Simulation summary

tetragonal K4OCl2 (I4/mmm)
functional: SevenNet-l3i5 (machine-learned potential)
elastic modulus C44: 7.81 GPa
Poisson's ratio (Voigt–Reuss–Hill average): 0.272
polycrystalline P-wave velocity: 3.898 km s⁻¹
polycrystalline shear wave velocity: 2.180 km s⁻¹
Debye temperature (elastic): 231.4 K

tetragonal YNi2P2 (P4/nmm)
functional: DFT (r2SCAN)
principal component of the electric field gradient at the yttrium site: 0.11 ×10²¹ V/m²
asymmetry parameter of the electric field gradient at Y: 0.00

InSb2O4Br (P4/mmm)
functional: DFT (r2SCAN)
lattice parameter a: 3.736 Å
c-axis length: 9.057 Å
crystallographic density Dx: 6.596 g cm⁻³
mean nearest-neighbour (NN) spacing: 2.324 Å
avg. distance from Br to its 20 NNs: 3.580 Å

rhombohedral KBa2O6I (R-3), +1.6% [11-20] uniaxial strain, lateral dimensions fixed
functional: DFT (r2SCAN)
electron effective mass m*: 0.61 m_e

K2TeS3 (P21/c), at 300 K
functional: r²SCAN+rVV10
wavenumber below which modes carry 50% of the heat in a polycrystal with 100 nm grains: 32 1/cm
wavenumber below which modes carry 90% of the heat in a polycrystal with 100 nm grains: 97 1/cm

rhombohedral InAl3Sb2As2 (R3m), (0001)-plane biaxial strain: -2.25%
functional: mBEEF
cell volume per atom: 26.4 Å³/atom

orthorhombic KTi2F7 (Cmmm)
functional: DFT (PBEsol)
bulk modulus K: 91 GPa

Li2Nb2OsIrGa2 (P-4m2)
functional: DFT (r2SCAN)
intensity reflection coefficient at 450 nm: 51 %
intensity reflection coefficient at 550 nm: 50 %
intensity reflection coefficient at 633 nm: 50 %
intensity reflection coefficient at 650 nm: 51 %

monoclinic lutetium nickelate (LuNiO3) (P21/c)
functional: r²SCAN+U
C44: 115 GPa
C55: 80.5 GPa
C66: 103 GPa
C15: -0.8 GPa
C25: -4.2 GPa
C35: 7.8 GPa

orthorhombic Mn2SiSe4 (Pnma)
functional: r²SCAN shifted to the HSE06 gap
long-wavelength index of refraction: 2.60
ε_inf: 6.78
refractive index n (λ = 589 nm): 2.82
birefringence Δn at long wavelengths: 0.110
Δn at 589 nm: 0.133
optical absorption edge at 1 μm⁻¹ (direct transitions only): 2.56 eV

Hf5S8 (R-3m)
functional: DFT (r2SCAN)
bulk resistivity times mean free path along the axis where the product is largest: 24.4 ×10⁻¹⁶ Ω m²

hexagonal lanthanum oxide, nitrogen–hydrogen complex (N_O–H_i)
functional: DFT (r2SCAN)
remark: the host may rearrange around N_O–H_i(+6); N_O–H_i(+6) may not be converged; N_O–H_i(+5) may not be converged
transition level (5+/6+) above Ev: 0.26 eV